With HSE06 hybrid DFT, we obtain for monoclinic lanthanum orthoantimonate (C2/c, No. 15) a calculated bandgap of 4.2 eV.
With HSE06 hybrid DFT, we obtain for YAg(CO3)2 (C2/c) a calculated bandgap of 5.0 eV.
With optB86b-vdW, we obtain for RbAuO2 (Cmcm) a calculated bandgap of 1.5 eV.
Calculations on orthorhombic thallium metavanadate (Pnma, No. 62) with r2SCAN meta-GGA yield a calculated bandgap of 3.1 eV.
Calculations on triclinic VN3S2Cl2 (P-1, No. 2) with HSE06 hybrid DFT yield a calculated bandgap of 1.7 eV.
Calculations on monoclinic K3PuBr7 (Cm, No. 8) with HSE06 hybrid DFT yield a calculated bandgap of 1.1 eV.
Calculations on hexagonal Mn3Ga (P63/mmc, No. 194) (at 2 gigapascals) with GGA-PBEsol (remark: not the ground state) yield a calculated bandgap of 0.0 eV. Measurements on Mn3Ga (tetragonal DO22, I4/mmm) at ambient pressure find a band gap of 0 eV (a metal, no gap).
Calculations on monoclinic Pb2(SeO4)F2 (C2/c, No. 15) with HSE06 hybrid DFT yield a calculated bandgap of 4.7 eV.
Calculations on K2AgAsCl6 (R-3) with HSE06 hybrid DFT yield a calculated bandgap of 2.5 eV.
With HSE06 hybrid DFT, we obtain for tetragonal K3FeCl5 (I422, No. 97) a calculated bandgap of 3.7 eV.
With r2SCAN+D4, we obtain for α-manganese molybdate (C2/m, No. 12) a calculated bandgap of 1.9 eV.
With HSE06 hybrid DFT, we obtain for complex perovskite Ca3MgNb2O9 a calculated bandgap of 5.0 eV.